DFT results

cubic BLuRu<sub>3</sub> [Pm-3m] by r2SCAN meta-GGA => density 11.38 g/cm³, cohesive energy 6.22 eV/atom, states at Fermi level 1.32 per eV per atom
orthorhombic cobalt orthosilicate (Co<sub>2</sub>SiO<sub>4</sub>) [Pnma] by r2SCAN+U => density 4.71 g/cm³, energy above competing phases -20 meV/atom [measured: density 4.63 g/cm³ (orthorhombic, 298 K)]
monoclinic C<sub>4</sub>N<sub>4</sub>S<sub>5</sub>Sc<sub>2</sub> [C2/m] by DFT-LDA => density 2.12 g/cm³
hexagonal Mg<sub>3</sub>NSb [P6<sub>3</sub>/mmc] by r2SCAN meta-GGA => density 3.88 g/cm³, energy above competing phases 161 meV/atom, cohesive energy 3.09 eV/atom, states at Fermi level 0.12 per eV per atom
triclinic Ge<sub>3</sub>LuO<sub>9</sub>Rb<sub>3</sub> [P1] by r2SCAN meta-GGA => density 4.85 g/cm³, energy above competing phases -36 meV/atom, cohesive energy 4.99 eV/atom
LiTi2WIn2 [P4/mmm] by r2SCAN meta-GGA => density 8.05 g/cm³, cohesive energy 4.18 eV/atom, states at Fermi level 0.617 per eV per atom
monoclinic Be<sub>4</sub>F<sub>6</sub>O [C2] by r2SCAN meta-GGA => density 2.61 g/cm³, energy above competing phases 32 meV/atom, cohesive energy 5.49 eV/atom
Cs7AuC58 [P2/m] by GGA-PBEsol => density 3.26 g/cm³, states at Fermi level 0.27 per eV per atom
rhombohedral Lu<sub>2</sub>P<sub>4</sub>Y<sub>3</sub> [R-3m] by r2SCAN+rVV10 => density 5.80 g/cm³, cohesive energy 5.66 eV/atom, states at Fermi level 0.352 per eV per atom
orthorhombic Br<sub>5</sub>ClHg<sub>3</sub> [Cmc2<sub>1</sub>] by r2SCAN+rVV10 => density 6.19 g/cm³, energy above competing phases 2 meV/atom, cohesive energy 1.81 eV/atom
wurtzite indium phosphide [P6<sub>3</sub>mc] by r2SCAN+rVV10 => density 4.75 g/cm³, energy above competing phases -246 meV/atom, cohesive energy 3.44 eV/atom [measured: InP (F-43m): cohesive energy 3.48 eV per atom; InP (zincblende, F-43m): density 4.78 g/cm³]
double perovskite barium magnesium tungstate [Fm-3m] by r2SCAN meta-GGA => density 7.21 g/cm³, energy above competing phases -54 meV/atom, cohesive energy 6.08 eV/atom
monoclinic As<sub>4</sub>GaSi<sub>3</sub>Tl [C2/m] by r2SCAN+rVV10 => density 4.78 g/cm³, energy above competing phases 47 meV/atom, cohesive energy 3.69 eV/atom
rhombohedral Sn<sub>4</sub>Y<sub>4</sub>Zn<sub>3</sub> [R3m], NSP calculation by r2SCAN meta-GGA => density 6.36 g/cm³, cohesive energy 3.78 eV/atom, states at Fermi level 0.156 per eV per atom
rhombohedral IrNbOs<sub>2</sub> [R-3m], NSP calculation by r2SCAN meta-GGA => density 18.58 g/cm³, cohesive energy 7.75 eV/atom, states at Fermi level 0.73 per eV per atom
triclinic Ca<sub>2</sub>Fe<sub>3</sub>O<sub>8</sub> [P-1] by r2SCAN meta-GGA => density 4.02 g/cm³, energy above competing phases -1 meV/atom, cohesive energy 5.22 eV/atom
orthorhombic Cl<sub>9</sub>Nb<sub>2</sub>S<sub>4</sub>Tl<sub>5</sub> [Immm] by GGA-PBE => density 4.88 g/cm³, energy above competing phases -2 meV/atom, cohesive energy 3.52 eV/atom
hexagonal C<sub>2</sub>CaLiN [P6<sub>3</sub>mc] by r2SCAN+rVV10 => density 2.24 g/cm³, energy above competing phases -31 meV/atom, cohesive energy 5.36 eV/atom
tetragonal O<sub>6</sub>Th<sub>2</sub>TlY<sub>2</sub> [I4/mmm] by r2SCAN meta-GGA => density 8.28 g/cm³, energy above competing phases 29 meV/atom, cohesive energy 7.07 eV/atom
LuNiSn4 [Cmcm] by r2SCAN meta-GGA => density 8.70 g/cm³, energy above competing phases 2 meV/atom, cohesive energy 4.00 eV/atom, states at Fermi level 0.30 per eV per atom
cubic lithium monosilicide (LiSi) [Fd-3m] by GGA-PBEsol => density 1.979 g/cm³, lattice constant a 6.172 Å, mean distance from the Si site to its 8 nearest neighbours 2.672 Å [measured: LiSi (I41/a): density 1.852 g/cm³]
tetragonal lithium aluminum disulfide (LiAlS<sub>2</sub>) [I-42d] by r2SCAN meta-GGA => density 2.06 g/cm³, energy above competing phases -88 meV/atom, cohesive energy 4.24 eV/atom
orthorhombic AgIrMoW [Pmm2] by GGA-PBEsol => density 15.96 g/cm³, mean distance to the nearest neighbour 2.747 Å, lattice constant a 2.750 Å, lattice constant b 4.462 Å, lattice constant c 4.915 Å, mean distance from the Ag site to its 12 nearest neighbours 2.776 Å
BaCuSeF [P4/nmm] by r2SCAN meta-GGA => density 6.07 g/cm³, energy above competing phases -26 meV/atom, cohesive energy 4.59 eV/atom
orthorhombic C<sub>6</sub>IrTh [Fmmm], NSP calculation by r2SCAN+rVV10 => density 8.60 g/cm³, cohesive energy 7.72 eV/atom, states at Fermi level 0.361 per eV per atom
LaRhBi [Pnma] by r2SCAN meta-GGA => density 10.09 g/cm³, cohesive energy 4.75 eV/atom, states at Fermi level 0.88 per eV per atom
cubic O<sub>3</sub>Rb<sub>2</sub>Sn<sub>2</sub> [I2<sub>1</sub>3] by r2SCAN+rVV10 => density 4.82 g/cm³, energy above competing phases -54 meV/atom, cohesive energy 4.07 eV/atom
CoRuF6 [R-3] by r2SCAN meta-GGA => density 4.59 g/cm³, cohesive energy 4.13 eV/atom
rhombohedral LuO<sub>6</sub>Sr<sub>2</sub>Ta [R-3] by r2SCAN meta-GGA => density 7.54 g/cm³, energy above competing phases 7 meV/atom, cohesive energy 6.77 eV/atom
triclinic Mg<sub>3</sub>NNbO<sub>4</sub> [P1] by r2SCAN meta-GGA => density 4.14 g/cm³, cohesive energy 5.61 eV/atom
cubic Hg<sub>2</sub>S [Pn-3m] by r2SCAN meta-GGA => density 6.456 g/cm³, mean distance to the nearest neighbour 2.625 Å, lattice constant a 6.063 Å, mean distance from the Hg site to its 2 nearest neighbours 2.625 Å
orthorhombic AsCsMn<sub>2</sub>S [Cmcm] by GGA-PBE => density 4.70 g/cm³, energy above competing phases -12 meV/atom, cohesive energy 3.53 eV/atom